Simulation summary

| crystal | symmetry | method | result |
|---|---|---|---|
| Zr<sub>3</sub>Hf<sub>2</sub>NbN<sub>6</sub> | P3m1 | PBEsol+DMFT | Sommerfeld coefficient γ 11.12 mJ/(mol K²) |
| Pd16B3 | C2/c | DFT (r2SCAN) | E<sub>hull</sub> 0.0 meV per atom; cohesive energy of the solid 4.65 eV atom⁻¹; total density of states (TDOS) at E<sub>F</sub> 0.33 per eV per atom; Sommerfeld parameter γ from the bare DOS at E<sub>F</sub> 14.8 mJ/(mol K²); mass density 10.91 g/cm^3 |
| Fe<sub>14</sub>CoGe | Cmmm | DFT (r2SCAN) | E<sub>hull</sub> 14 meV per atom; cohesive energy of the solid 4.67 eV atom⁻¹; total density of states (TDOS) at E<sub>F</sub> 0.49 per eV per atom; Sommerfeld parameter γ from the bare DOS at E<sub>F</sub> 18.4 mJ/(mol K²); mass density 8.04 g/cm^3 |
| BaSrCa<sub>2</sub>Cu | P4/mmm | DFT (r2SCAN) | E<sub>hull</sub> 64 meV per atom; cohesive energy of the solid 2.37 eV atom⁻¹; total density of states (TDOS) at E<sub>F</sub> 0.72 per eV per atom; Sommerfeld parameter γ from the bare DOS at E<sub>F</sub> 8.45 mJ/(mol K²); mass density 2.87 g/cm^3 |
| NbRhAl<sub>2</sub> | P4/mmm | PBEsol+DMFT | Sommerfeld coefficient γ 3.592 mJ/(mol K²) |
| NbNi4B2 | Cmmm | DFT (r2SCAN) | E<sub>hull</sub> 59 meV per atom; cohesive energy of the solid 5.73 eV atom⁻¹; total density of states (TDOS) at E<sub>F</sub> 0.73 per eV per atom; Sommerfeld parameter γ from the bare DOS at E<sub>F</sub> 12.11 mJ/(mol K²); mass density 8.41 g/cm^3 |
| La<sub>2</sub>NiSn<sub>3</sub> | Cm | DFT (r2SCAN) | E<sub>hull</sub> 107 meV per atom; cohesive energy of the solid 4.38 eV atom⁻¹; total density of states (TDOS) at E<sub>F</sub> 0.43 per eV per atom; Sommerfeld parameter γ from the bare DOS at E<sub>F</sub> 6.06 mJ/(mol K²); mass density 7.41 g/cm^3; formation energy with SOC -0.667 eV atom⁻¹ |
| MgTiPdIn | P4mm | DFT (r2SCAN) | E<sub>hull</sub> 66 meV per atom; cohesive energy of the solid 3.65 eV atom⁻¹; total density of states (TDOS) at E<sub>F</sub> 0.58 per eV per atom; Sommerfeld parameter γ from the bare DOS at E<sub>F</sub> 5.44 mJ/(mol K²); mass density 6.70 g/cm^3 |
| Sr<sub>2</sub>RhAl<sub>3</sub> | P6<sub>3</sub>/mmc | DFT (r2SCAN) | E<sub>hull</sub> 89 meV per atom; cohesive energy of the solid 3.77 eV atom⁻¹; total density of states (TDOS) at E<sub>F</sub> 0.50 per eV per atom; Sommerfeld parameter γ from the bare DOS at E<sub>F</sub> 7.08 mJ/(mol K²); mass density 4.51 g/cm^3 |
| Co<sub>4</sub>Ag<sub>3</sub> | I4/mmm | PBEsol+DMFT | Sommerfeld coefficient γ 198.45 mJ/(mol K²) |
| LaNi<sub>2</sub>Al<sub>9</sub> | P6/mmm | DFT (r2SCAN) | E<sub>hull</sub> 38 meV per atom; cohesive energy of the solid 4.20 eV atom⁻¹; total density of states (TDOS) at E<sub>F</sub> 0.43 per eV per atom; Sommerfeld parameter γ from the bare DOS at E<sub>F</sub> 12.2 mJ/(mol K²); mass density 4.02 g/cm^3 |
| Ba<sub>3</sub>Pd<sub>3</sub>Ga | C2/m | DFT (r2SCAN) | E<sub>hull</sub> 20 meV per atom; cohesive energy of the solid 3.65 eV atom⁻¹; total density of states (TDOS) at E<sub>F</sub> 0.42 per eV per atom; Sommerfeld parameter γ from the bare DOS at E<sub>F</sub> 6.93 mJ/(mol K²); mass density 6.46 g/cm^3 |